Calculated properties

Mg6Sn2N (space group #225) by r2SCAN -> plasma energy ħω_p 3.49 eV, root-mean-square Fermi velocity 5.19 ×10⁵ m/s, product of resistivity and mean free path 23.0 ×10⁻¹⁶ Ω m²
Sc3CuSe (space group #63) by r2SCAN -> plasma energy ħω_p 2.47 eV, root-mean-square Fermi velocity 2.96 ×10⁵ m/s, product of resistivity and mean free path 25.4 ×10⁻¹⁶ Ω m², smallest principal plasma frequency 1.95 eV, max. plasma freq. 3.21 eV, product of resistivity and electron mean free path along the most favourable axis 15.8 ×10⁻¹⁶ Ω m²
La12Ni2Ir5 (space group #12) by r2SCAN -> plasma energy ħω_p 1.79 eV, root-mean-square Fermi velocity 2.14 ×10⁵ m/s, product of resistivity and mean free path 35.5 ×10⁻¹⁶ Ω m², smallest principal plasma frequency 1.58 eV, max. plasma freq. 2.00 eV, product of resistivity and electron mean free path along the most favourable axis 29.6 ×10⁻¹⁶ Ω m²
LaNb2Ru2 (space group I4/mmm) by r2SCAN -> plasma energy ħω_p 3.76 eV, root-mean-square Fermi velocity 3.93 ×10⁵ m/s, product of resistivity and mean free path 14.4 ×10⁻¹⁶ Ω m², smallest principal plasma frequency 3.25 eV, max. plasma freq. 4.00 eV, product of resistivity and electron mean free path along the most favourable axis 13.3 ×10⁻¹⁶ Ω m²
YbPdAl (space group #62) by r2SCAN -> plasma energy ħω_p 3.19 eV, root-mean-square Fermi velocity 2.93 ×10⁵ m/s, product of resistivity and mean free path 15.5 ×10⁻¹⁶ Ω m², smallest principal plasma frequency 1.87 eV, max. plasma freq. 4.01 eV, product of resistivity and electron mean free path along the most favourable axis 9.44 ×10⁻¹⁶ Ω m²
Nb3Se4S2 (space group #156) by r²SCAN+rVV10 -> plasma energy ħω_p 1.46 eV, root-mean-square Fermi velocity 2.10 ×10⁵ m/s, product of resistivity and mean free path 59.2 ×10⁻¹⁶ Ω m², smallest principal plasma frequency 0.98 eV, max. plasma freq. 1.65 eV, product of resistivity and electron mean free path along the most favourable axis 46.5 ×10⁻¹⁶ Ω m²
La3Rh8Pd (space group #166) by r2SCAN -> plasma energy ħω_p 3.65 eV, root-mean-square Fermi velocity 3.30 ×10⁵ m/s, product of resistivity and mean free path 13.1 ×10⁻¹⁶ Ω m², smallest principal plasma frequency 2.58 eV, max. plasma freq. 4.09 eV, product of resistivity and electron mean free path along the most favourable axis 10.7 ×10⁻¹⁶ Ω m²
ordered Ba0.125Sr0.375Ca0.5 (space group #71) by r2SCAN -> plasma energy ħω_p 1.25 eV, root-mean-square Fermi velocity 2.03 ×10⁵ m/s, product of resistivity and mean free path 70.7 ×10⁻¹⁶ Ω m², smallest principal plasma frequency 0.83 eV, max. plasma freq. 1.54 eV, product of resistivity and electron mean free path along the most favourable axis 48.3 ×10⁻¹⁶ Ω m²
CrAu6Zn (space group #123) by r2SCAN -> plasma energy ħω_p 5.45 eV, root-mean-square Fermi velocity 7.71 ×10⁵ m/s, product of resistivity and mean free path 13.5 ×10⁻¹⁶ Ω m², smallest principal plasma frequency 5.20 eV, max. plasma freq. 5.57 eV, product of resistivity and electron mean free path along the most favourable axis 13.2 ×10⁻¹⁶ Ω m²
ScCu2Ga2 (space group Immm) by r2SCAN -> plasma energy ħω_p 5.30 eV, root-mean-square Fermi velocity 7.10 ×10⁵ m/s, product of resistivity and mean free path 13.1 ×10⁻¹⁶ Ω m², smallest principal plasma frequency 4.60 eV, max. plasma freq. 6.46 eV, product of resistivity and electron mean free path along the most favourable axis 9.13 ×10⁻¹⁶ Ω m²
Ni12PtGa3 (space group #123) by r2SCAN -> plasma energy ħω_p 3.65 eV, root-mean-square Fermi velocity 2.65 ×10⁵ m/s, product of resistivity and mean free path 13.3 ×10⁻¹⁶ Ω m², smallest principal plasma frequency 3.06 eV, max. plasma freq. 3.92 eV, product of resistivity and electron mean free path along the most favourable axis 11.3 ×10⁻¹⁶ Ω m²
B20 TcSi by r2SCAN -> plasma energy ħω_p 3.22 eV, root-mean-square Fermi velocity 2.82 ×10⁵ m/s, product of resistivity and mean free path 14.3 ×10⁻¹⁶ Ω m²
TaNi2Cu (space group #139) by r2SCAN -> plasma energy ħω_p 2.59 eV, root-mean-square Fermi velocity 2.31 ×10⁵ m/s, product of resistivity and mean free path 23.6 ×10⁻¹⁶ Ω m², smallest principal plasma frequency 2.16 eV, max. plasma freq. 2.78 eV, product of resistivity and electron mean free path along the most favourable axis 21.5 ×10⁻¹⁶ Ω m²
HfIrAl2 (space group #63) by r2SCAN -> plasma energy ħω_p 4.22 eV, root-mean-square Fermi velocity 5.41 ×10⁵ m/s, product of resistivity and mean free path 16.4 ×10⁻¹⁶ Ω m², smallest principal plasma frequency 3.01 eV, max. plasma freq. 5.38 eV, product of resistivity and electron mean free path along the most favourable axis 10.6 ×10⁻¹⁶ Ω m²
Y3RhIr2Sn3 (space group P-62m) by r2SCAN -> plasma energy ħω_p 3.52 eV, root-mean-square Fermi velocity 4.54 ×10⁵ m/s, product of resistivity and mean free path 20.1 ×10⁻¹⁶ Ω m², smallest principal plasma frequency 2.79 eV, max. plasma freq. 4.64 eV, product of resistivity and electron mean free path along the most favourable axis 11.6 ×10⁻¹⁶ Ω m²
Ta2Co3Ga (space group #194) by r2SCAN -> plasma energy ħω_p 2.86 eV, root-mean-square Fermi velocity 2.51 ×10⁵ m/s, product of resistivity and mean free path 16.7 ×10⁻¹⁶ Ω m², smallest principal plasma frequency 2.34 eV, max. plasma freq. 3.68 eV, product of resistivity and electron mean free path along the most favourable axis 10.9 ×10⁻¹⁶ Ω m²